BaSrAuAs (F-43m) / r2SCAN+rVV10 / bulk modulus: 45 GPa
AuTa2F12 (P-1) / r2SCAN+rVV10 / shear modulus: 7.8 GPa / Young's modulus: 20.6 GPa / Poisson ratio: 0.31 / density: 6.14 g/cm³ / hydrostatic bulk modulus: 16.9 GPa / universal anisotropy index: 4.9
LaSn2Sb (P4/mmm) / r2SCAN+rVV10 / volume: 27.5 Å³ per atom
RhAs2 (P21/c), electrons / r2SCAN + spin-orbit coupling (remark: The undoped crystal's own electrons and holes change the coefficient by 10 μV/K or more up to 10¹⁹ per cm³ at 600 K and up to 10²⁰ at 900 K, and the second set's often at heavier doping and lower temperature too. Those values, of which some even have their sign reversed, hang on the gap, and on giving electrons and holes the same relaxation time. r2SCAN usually makes a gap too narrow. HSE06 gives these bands a gap of 0.68 eV) / Seebeck coefficient at 300 K (doping 1e+18 per cm³): -486 μV/K / Seebeck coefficient at 300 K (doping 1e+19 per cm³): -303 μV/K / Seebeck coefficient at 300 K (doping 1e+20 per cm³): -186 μV/K / Seebeck coefficient at 300 K (doping 1e+21 per cm³): -107 μV/K
Mn2B (I4/mcm), +2% (100) biaxial strain, out-of-plane dimension fixed / HSE06 / lowest optical phonon at the zone centre (negative if imaginary): -145.0 cm⁻¹
BaAg2SnS4 (I222) / r2SCANh / calculated least direct gap: 1.98 eV
BaCu2Ge2O7 (Pnma) / r²SCAN / mean electron mass: 7.80 electron masses
zinc-blende CdTe (F-43m), complex formed by a substitutional phosphorus impurity at the tellurium site and a cadmium-site vacancy / HSE06 (remark: P_Te–v_Cd can rearrange into a lower defect) / binding energy (positive if they attract) (P_Te(-1) + v_Cd(-1) → P_Te–v_Cd(-2)): 0.01 eV
K2MgGeTe4 (I-42m) / PET-OMAD-S (machine-learned potential) / volume: 31.9 Å³ per atom
Nb3Au (Pm-3n), +0.5% biaxial strain in the (110) plane / GGA-PBEsol / lowest optical phonon at the zone centre (negative if imaginary): 81.69 cm⁻¹
Pd5AuBi (P4/mmm) / HSE06 (remark: doubtful: it includes the strain energy of another functional's geometry) / energy of formation: -0.25 eV per atom
Y2Rh4Cu2B (I4/mmm) / r²SCAN / interband ε2 (0.5 eV): 10 / interband ε2 (0.75 eV): 13 / interband ε2 (1 eV): 14 / interband ε2 (1.25 eV): 32 / interband ε2 (1.5 eV): 31 / interband ε2 (2 eV): 21